Nb6C5As (space group P-31m) by PBEsol → unit cell volume (Z = 1) 144.2 Å³, volume per atom 12.01 Å³
UGeTe (space group I4/mmm) by r2SCAN → unit cell volume 307.1 Å³, number of atoms in the cell 12
TaRh2 (space group Cmmm) by HSE06 → unit cell volume (Z = 4) 176.9 Å³
Pt2CuAl (space group Pmmm) by mBEEF → unit cell volume 53.39 Å³, number of atoms in the cell 4
LiYAlPN4 (space group I-4) by r2SCAN → unit cell volume 171.7 Å³, number of atoms in the cell 16, volume per atom 10.73 Å³
CuZn2BS4 (space group I-4) by SevenNet-l3i5 (machine-learned potential) → unit cell volume (16 atoms) 274.0 Å³
Zr2Ir3In2 (space group R-3m) by r2SCAN → unit cell volume (hexagonal axes, Z = 3) 401.0 Å³
Ca2BN2Br (space group R-3m) by MS-B86bl → unit cell volume (hexagonal axes) 350.6 Å³, number of formula units Z 3, volume per atom 19.48 Å³
TiCu3Si3 (space group Pmn2_1) by r2SCAN → unit cell volume (14 atoms) 188.2 Å³, volume per atom 13.44 Å³
CaZrO3 (space group Cmcm) by SevenNet-l3i5 (machine-learned potential) → unit cell volume (20 atoms) 260.3 Å³, volume per atom 13.02 Å³
C40 VSi2 (space group P6222) by TPSS → unit cell volume 112.2 Å³, number of formula units Z 3, volume per atom 12.46 Å³
LiMgVO4 (space group Cmcm) by PBE0 → unit cell volume (28 atoms) 299.6 Å³, volume per atom 10.70 Å³